First-principles data

At the r²SCAN level, cubic AgSi26C27 (F-43m) shows a unit-cell volume (216 atoms) of 2266 Å³.
According to revPBE, rutile titania (P4_2/mnm) has a unit-cell volume (Z = 2) of 65.00 Å³ and a volume per atom of 10.83 Å³.
At the GGA-PBEsol level, orthorhombic PtIrLaCa (Amm2) shows a unit-cell volume (8 atoms) of 181.8 Å³.
At the HSE level, orthorhombic Nb2TaC2 (Immm) shows a cell volume V of 129.0 Å³ and a number of atoms in the cell of 10.
According to GGA-PBE, rhombohedral Sn3Ga3CaSr2H3 (R3) has a cell volume V (hexagonal axes) of 805.0 Å³ and a number of atoms in the cell of 36.
According to rev-vdW-DF2, LuOF (P4/nmm) has a volume of the conventional unit cell (Z = 2) of 76.86 Å³.
At the HSE level, InGa2AlAs4 (P3m1) shows a unit cell volume of 194.1 Å³, a number of atoms in the cell of 8 and a volume per atom of 24.27 Å³.
According to r²SCAN+U+rVV10, trigonal MnKAsCl6 (P312) has a cell volume V of 246.7 Å³ and a number of atoms in the cell of 9.
According to PET-MAD-S 1.6 (machine-learned potential), orthorhombic Nb2SC (Imm2) has a volume of the unit cell (Z = 2) of 108.2 Å³.
At the r²SCAN level, tetragonal IrHf2 (I4/mcm) shows a volume of the unit cell (Z = 4) of 238.0 Å³.
At the r²SCAN+rVV10 level, tetragonal CH14CoN11O7 (I4_1md) shows a volume of the conventional unit cell of 1145 Å³ and a number of atoms in the cell of 136.
According to r²SCAN, WRh2Ir (Amm2) has a cell volume of 226.7 Å³, a number of atoms in the cell of 16 and a volume per atom of 14.17 Å³.
At the r²SCAN level, tetragonal V3O (P4/nmm) shows a conventional cell volume (Z = 2) of 92.32 Å³ and a volume per atom of 11.54 Å³.
At the r²SCAN level, cubic Zr2Sc2O7 (Fd-3m) shows a unit cell volume (88 atoms) of 1067 Å³.
At the PET-OMat-S (machine-learned potential) level, orthorhombic Al6VTa (Cmmm) shows a unit cell volume (48 atoms) of 739.3 Å³ and a volume per atom of 15.40 Å³.
At the HSE level, orthorhombic MgAg2GeS2Se2 (Fmm2) shows a unit cell volume (32 atoms) of 774.3 Å³.